DFT results

Formula, Symmetry, Theory, Result
Cs2AgAuCl5F, #42, r2SCAN, unit cell volume (40 atoms) 1128 Å³
stishovite (SiO2), -, PBEsol, cell volume V (Z = 2) 47.42 Å³
TlSbTe2, R-3m, r2SCAN, "cell volume (hexagonal axes, Z = 3) 410.2 Å³"
RhNiGe, #216, HSE06, unit cell volume 170.1 Å³; number of formula units Z 4
TiSi4C5, #156, LDA, conventional cell volume (10 atoms) 106.8 Å³
YNbO4, P2/c, r2SCAN, unit-cell volume 146.7 Å³; number of formula units Z 2
ZrGa3, #139, PBEsol, unit-cell volume 135.2 Å³; number of formula units Z 2; volume per atom 16.90 Å³
Ca2RuRhN2, Pmmm, PET-MAD-S 1.6 (machine-learned potential), unit-cell volume (6 atoms) 94.00 Å³
brownmillerite-type Sr2Co2O5, #46, PBE+D3, cell volume V 466.6 Å³; number of atoms in the cell 36
TiTe, #109, r2SCAN, unit cell volume 169.7 Å³; number of atoms in the cell 8; volume per atom 21.21 Å³
ordered Mg0.25Zn0.75O, #9, LDA, unit cell volume (32 atoms) 365.4 Å³
SnCdO2, #129, LDA, conventional cell volume (Z = 2) 124.1 Å³
Na2As7Te12, #12, r2SCAN, conventional cell volume 1205 Å³; number of formula units Z 2
Li4NbO4, I4/m, PET-OMAD-S (machine-learned potential), cell volume (18 atoms) 190.1 Å³
Fe3CoPt2, #12, PBEsol, unit cell volume (Z = 2) 151.0 Å³; volume per atom 12.58 Å³
Hf2CO2, #139, r²SCAN+D3(BJ), volume of the conventional unit cell (10 atoms) 153.4 Å³; volume per atom 15.34 Å³